## Fr₂TlBr₄ [No. 139]
r2SCAN+rVV10 results
energy above the convex hull: 31 meV/atom
DOS(EF): 0.13 per eV per atom
Sommerfeld constant without mass enhancement: 2.10 mJ/(mol K²)
crystallographic density Dx: 5.46 g/cc
formation energy with SOC: -1.435 eV/atom

## Ca2MgPt7P3 [I-4m2]
DFT-r2SCAN results
energy above the convex hull: 0.0 meV/atom
cohesive energy Ec: 5.32 eV/atom
DOS(EF): 0.27 per eV per atom
Sommerfeld constant without mass enhancement: 8.5 mJ/(mol K²)
crystallographic density Dx: 11.88 g/cc
formation energy with SOC: -0.996 eV/atom

## Ta₂V₃Fe [No. 166]
DFT-r2SCAN results
energy above the convex hull: 0.0 meV/atom
cohesive energy Ec: 5.91 eV/atom
DOS(EF): 0.79 per eV per atom
Sommerfeld constant without mass enhancement: 11.22 mJ/(mol K²)
crystallographic density Dx: 10.94 g/cc
formation energy with SOC: -0.151 eV/atom

## ZrTa₂Al [No. 99]
DFT-r2SCAN results
energy above the convex hull: 104 meV/atom
cohesive energy Ec: 6.48 eV/atom
DOS(EF): 0.70 per eV per atom
Sommerfeld constant without mass enhancement: 6.64 mJ/(mol K²)
crystallographic density Dx: 10.68 g/cc
formation energy with SOC: -0.183 eV/atom

## VRh₄Pt₄ [No. 139]
DFT-r2SCAN results
energy above the convex hull: 0.0 meV/atom
cohesive energy Ec: 5.77 eV/atom
DOS(EF): 0.76 per eV per atom
Sommerfeld constant without mass enhancement: 16.11 mJ/(mol K²)
crystallographic density Dx: 16.08 g/cc
formation energy with SOC: -0.303 eV/atom

## CuInCrTe3 [P21/m]
r2SCAN+rVV10 results
energy above the convex hull: 93 meV/atom
cohesive energy Ec: 3.29 eV/atom
DOS(EF): 0.33 per eV per atom
Sommerfeld constant without mass enhancement: 4.68 mJ/(mol K²)
crystallographic density Dx: 6.70 g/cc
formation energy with SOC: -0.278 eV/atom

## FeNi2Ga3 [P4/mmm]
DFT-r2SCAN results
energy above the convex hull: 112 meV/atom
cohesive energy Ec: 3.99 eV/atom
DOS(EF): 0.35 per eV per atom
Sommerfeld constant without mass enhancement: 4.92 mJ/(mol K²)
crystallographic density Dx: 8.61 g/cc

## Ca₃Ru₄Ga₄ [No. 217]
DFT-r2SCAN results
energy above the convex hull: 14 meV/atom
cohesive energy Ec: 4.27 eV/atom
DOS(EF): 0.31 per eV per atom
Sommerfeld constant without mass enhancement: 8.1 mJ/(mol K²)
crystallographic density Dx: 6.02 g/cc